{"formula": "Pt5Se4", "sg": "P21/c, #14", "case": "T = 600 K", "xc": "DFT-r2SCAN", "remark": "metallic, and in good metals electrons carry most of the heat; by PBEsol, their part is 33 W/(m K) at 300 K; the lattice part leaves out scattering by electrons, so may be too high", "lattice thermal conductivity within one 100 nm grain (a) [W/(m K)]": 3.6, "lattice thermal conductivity within one 100 nm grain (b) [W/(m K)]": 4.2, "lattice thermal conductivity within one 100 nm grain (c) [W/(m K)]": 1.4}
{"formula": "CaCu2F6", "sg": "I4/mmm, #139", "xc": "r2SCAN+U", "energy above hull [meV/atom]": 77, "density [g/cm³]": 4.24}
{"formula": "Ag3As0.25P0.75O4", "sg": "P-43n, #218", "case": "random substitutional alloy", "xc": "DFT-r2SCAN", "remark": "The cell didn't keep the structure that is given, since the atoms of one kind of site moved 0.28 Å together, so its values are those of a distorted form", "volume [Å³ per atom]": 14}
{"formula": "Mn3N4", "sg": "Pnma, #62", "xc": "DFT-r2SCAN", "nearest neighbours (Mn–N) [Å]": 1.79}